Computed values

Task: estimate the r²SCAN+rVV10 result for tetragonal CoScVS₄ (space group P4₁22).
Answer: net magnetic moment 3.00 μB per formula unit

Task: estimate the r²SCAN+rVV10 result for (H3O)Cd(HCl)I2Cl (space group C2/m).
Answer: net magnetic moment 0.00 μB per formula unit

Q: What does DFT-PBEsol give for tetragonal Lu₂NbRu₂Ir (space group P4/mmm)?
A: The net magnetic moment is 0.00 μB per formula unit.

Task: estimate the r²SCAN+rVV10 result for hexagonal BaCuBi (space group P6₃/mmc).
Answer: net magnetic moment 0.00 μB per formula unit